First-principles data

monoclinic K2NaO8TlZn6 (P21) by DFT-r2SCAN => unit cell volume 532.4 Å³, number of formula units Z 2, volume per atom 14.79 Å³
tetragonal Ge3O4Sn (I4mm) by rVV10 => unit cell volume 256.2 Å³, number of formula units Z 2
rhombohedral AgPt4 (R-3m) by EAM (force field) => unit cell volume (hexagonal axes) 228.4 Å³, number of formula units Z 3
rhombohedral AgAl2Au4Cu (R-3m) by DFT-PBEsol => unit cell volume (hexagonal axes, 24 atoms) 374.6 Å³
monoclinic BiMgZn (C2/m) by r²SCAN+rVV10 => unit cell volume 298.1 Å³, number of formula units Z 4
hexagonal Cd4MgO5 (P63mc) by DFT-PBEsol => unit cell volume 309.0 Å³, number of formula units Z 2
monoclinic Ga3InO6 (Cm) by DFT-r2SCAN => unit cell volume 234.2 Å³, number of formula units Z 2, volume per atom 11.71 Å³
monoclinic Ag4GeSe6Si (Cm) by DFT-PBEsol => unit cell volume 588.8 Å³, number of formula units Z 2